Calculated properties

Er2OS2 in P21/c, at 300 K by r²SCAN → third- to second-order force ratio F_3/F_2 in percent at classical thermal displacements 15, Γ_4ph as a percentage of Γ_total for heat-carrying phonons 5, 100 × κ_C/(κ_P + κ_C) 6
PtSnO4 in I41md, at 600 K by r²SCAN → third- to second-order force ratio F_3/F_2 in percent at classical thermal displacements 18, Γ_4ph as a percentage of Γ_total for heat-carrying phonons 24, 100 × κ_C/(κ_P + κ_C) 8